First-principles data

| Formula | Space group | System | Theory | Remark | Result | observed |
|---|---|---|---|---|---|---|
| Ta$_{2}$Os | No. 139 | - | r2SCAN meta-GGA | - | density 18.41 g/cm³; energy above competing phases 32 meV/atom; cohesive energy 8.36 eV/atom; states at Fermi level 0.58 per eV per atom | - |
| Au$_{4}$Zn$_{2}$AlSn | No. 166 | - | r2SCAN meta-GGA | elastically unstable | density 12.3 g/cm³ | - |
| ordered FeGe$_{0.2}$Si$_{0.8}$ | No. 166 | - | r2SCAN meta-GGA | - | density 7.38 g/cm³; energy above competing phases 106 meV/atom; cohesive energy 4.72 eV/atom; states at Fermi level 0.09 per eV per atom | - |
| ScS | P63/mmc | no spin | r2SCAN meta-GGA | - | density 3.60 g/cm³; cohesive energy 5.61 eV/atom; states at Fermi level 0.394 per eV per atom | ScS (Fm-3m): density = 3.66 g/cm³ (x-ray) |
| Hf$_{3}$Fe$_{2}$Si$_{3}$ | No. 63 | - | r2SCAN meta-GGA | - | density 9.86 g/cm³; energy above competing phases 26 meV/atom; cohesive energy 6.00 eV/atom; states at Fermi level 0.42 per eV per atom | - |
| V$_{8}$Mo | No. 139 | - | r2SCAN meta-GGA | - | density 6.82 g/cm³ | - |
| a-(SiO$_{2}$)$_{0.693}$(Al$_{2}$O$_{3}$)$_{0.242}$(La$_{2}$O$_{3}$)$_{0.065}$ | - | - | r²SCAN+rVV10 | a learned potential made the glass | density 3.044 g/cm³; Young's modulus 84.657 GPa; mean coordination of the cations 4.406; mean bond length 1.830 Å; formation energy -3.129 eV/atom | - |
| BiCoGeO5 | Pbam | - | r²SCAN+U+rVV10 | - | density 7.69 g/cm³; energy above competing phases 55 meV/atom | - |
| nickel pyrovanadate | No. 15 | - | r²SCAN+U | - | density 3.78 g/cm³; energy above competing phases 38 meV/atom | - |
| Zr$_{32}$C$_{31}$H | No. 221 | NM calculation | r2SCAN meta-GGA | - | density 6.53 g/cm³; cohesive energy 7.57 eV/atom; states at Fermi level 0.132 per eV per atom | - |
| CsBa$_{2}$Bi$_{2}$O$_{7}$ | No. 139 | - | r2SCAN meta-GGA | - | density 7.43 g/cm³; energy above competing phases 19 meV/atom; cohesive energy 4.29 eV/atom; states at Fermi level 0.10 per eV per atom | - |
| spinel Sn3N4 | Fd-3m | - | r²SCAN+rVV10 | - | density 7.47 g/cm³; energy above competing phases 8 meV/atom; cohesive energy 4.24 eV/atom | density = 7.42 g/cm³ (γ, spinel) |
| KIrSe$_{2}$ | No. 164 | - | r2SCAN meta-GGA | - | density 6.97 g/cm³; energy above competing phases -17 meV/atom; cohesive energy 4.03 eV/atom | - |
| Cu3TaTe2Se2 | Cmm2 | - | r²SCAN+rVV10 | - | density 6.81 g/cm³; energy above competing phases 2 meV/atom; cohesive energy 4.32 eV/atom | - |
| LiBa$_{3}$Nb$_{2}$O$_{5}$(BO$_{3}$)$_{2}$F | No. 38 | - | DFT (PBEsol) | - | density 5.08 g/cm³; energy above competing phases 43 meV/atom | - |
| a-La$_{2}$O$_{3}$–Al$_{2}$O$_{3}$ (72 mol% La$_{2}$O$_{3}$, 28 mol% Al$_{2}$O$_{3}$) | - | - | r²SCAN+rVV10 | a learned potential made the glass | density 5.59 g/cm³ | - |